DFT results

Q: What does r2SCAN shifted to the HSE06 gap give for Ba3Tc2O7 (I4/mmm, tetragonal)?
A: The direct optical absorption onset E_onset at 1 μm⁻¹ is 3.21 eV, the calculated energy difference ΔE (absorption onset minus band gap) is 0.34 eV, the direct optical absorption onset E_onset at 10 μm⁻¹ is 3.31 eV, the α at 589 nm (direct transitions only) is 0.00 per μm and the ideal solar conversion efficiency of a 0.5 micron thick PV cell without phonon-assisted absorption is 2.6 %.

Task: estimate the r²SCAN result for Sc6AuSb2 (P-62m, hexagonal).
Answer: number of 5p electrons per antimony atom in filled states 4.1 and occupied Sb 5p band centre relative to EF -3.47 eV

Q: What does r²SCAN give for ZrWSn2Se6S2 (C2/m)?
A: The average bond length from S to its 3 closest atoms is 2.549 Å and the average bond length from Se to its 3 closest atoms is 2.694 Å.

Task: estimate the r2SCAN+rVV10 result for glassy As0.3Sb0.24Te0.26Se0.2 (remark: a learned potential made the glass; this method failed its lab check; its conductivities tend to be low).
Answer: κAF at 100 K 0.142 W/(m·K), κAF at 150 K 0.148 W/(m·K), κAF at 200 K 0.151 W/(m·K), κAF at 250 K 0.152 W/(m·K), κAF at 400 K 0.153 W/(m·K) and κAF at 500 K 0.154 W/(m·K)

Q: What does r²SCAN give for Ag3SbO4 (P-43n, cubic)?
A: The V/N is 15.4 Å3/atom.

Q: What does r²SCAN give for HfZr4Co5 (P4/mmm)?
A: The interband part of Im ε(ω) at a photon energy of 0.5 eV is 19, the interband part of Im ε(ω) at a photon energy of 0.75 eV is 20, the interband part of Im ε(ω) at a photon energy of 1 eV is 17, the interband part of Im ε(ω) at a photon energy of 1.25 eV is 14, the interband part of Im ε(ω) at a photon energy of 1.5 eV is 13 and the interband part of Im ε(ω) at a photon energy of 2 eV is 15.

Q: What does r²SCAN give for K6Si2O7 (P21/c)?
A: The Pugh's ductility index (B/G) is 1.96, the longitudinal sound velocity is 5.41 km/s, the transverse sound velocity is 2.98 km/s, the mean sound velocity vm is 3.33 km/s, the TD is 385 K and the κL,min is 0.96 W/(m·K).

Task: estimate the r²SCAN result for ZnV2O6 (P-1) (at 600 K).
Answer: median phonon mean free path for heat conduction 7.2 nm, median group velocity vg of the heat carriers 3.1 km/s and median relaxation time of heat-carrying phonons 2.3 ps